Compound  Symmetry  Method  Result
cubic TiZr3N4  Pm-3m  DFT (PBEsol)  conventional cell volume 90.19 Å³; number of formula units Z 1; volume per atom 11.27 Å³
triclinic VTaTi2O8  P1  SevenNet-0 (machine-learned potential)  cell volume V 134.1 Å³; number of atoms in the cell 12
cubic NiIrW6  Pm-3  DFT (PBEsol)  unit-cell volume (8 atoms) 119.6 Å³
trigonal Pb2Cd2SSe3  P3m1  HSE12  unit cell volume 259.7 Å³; number of formula units Z 1
tetragonal SrLi4N2  I4_1/amd  DFT (r2SCAN)  cell volume (28 atoms) 387.2 Å³; volume per atom 13.83 Å³
orthorhombic SnZrTe4  Cmc2_1  rev-vdW-DF2  cell volume V (Z = 4) 759.0 Å³; volume per atom 31.62 Å³
ZrHfO4  R-3m  DFT (r2SCAN)  volume of the conventional unit cell (hexagonal axes, 18 atoms) 194.6 Å³; volume per atom 10.81 Å³
hexagonal MgSe  P6_3mc  MACE-MPA-0+D3(BJ) (machine-learned potential)  cell volume (Z = 4) 208.7 Å³